compound	space group	experiment	theory	result
SrRh2(P2O7)2	P-1	-	r2SCAN meta-GGA	compression modulus 90 GPa
MgZr2Ir2	Immm	-	r2SCAN meta-GGA	elastic modulus c11 221 GPa; elastic modulus c12 106 GPa; elastic modulus c13 128 GPa; elastic modulus c22 318 GPa; elastic modulus c23 95.5 GPa; elastic modulus c33 232 GPa
BaAlSi	Pnma	-	r2SCAN meta-GGA	resistivity × MFP, worst axis 93.5 ×10⁻¹⁶ Ω m²
La3TaO7	P-1	La3TaO7 (orthorhombic weberite, Cmcm): band gap = 4.6 eV	GW (G0W0 from r2SCAN)	theoretical minimum direct energy gap 5.75 eV; Z_VBM 0.76; QP renormalization factor Z_CBM 0.80; theoretical band gap with SOC 5.69 eV; theoretical SOC-corrected minimum direct gap 5.71 eV
NiO2	P63/mmc	-	r2SCAN+U+rVV10	ΔE_hull 174 meV per atom; density 4.72 g/cm3
Na2Cr2O7·2H2O	P21	-	r2SCAN meta-GGA	closest O–H contact distance 0.97 Å; closest Cr–O contact distance 1.60 Å; closest Na–O contact distance 2.33 Å
TaO2(100) (P42/mnm) on a V3Sn(110) (Pm-3n) substrate	-	-	r2SCAN+rVV10	work of separation (WoS) 3.12 J m⁻²; shortest interfacial contact distance 1.78 Å; work function of the film minus that of the substrate 0.83 eV
Sc2ZrRh3	Cmmm	-	r2SCAN meta-GGA	elastic modulus c11 210 GPa; elastic modulus c12 102 GPa; elastic modulus c13 142 GPa; elastic modulus c22 209 GPa; elastic modulus c23 148 GPa; elastic modulus c33 177 GPa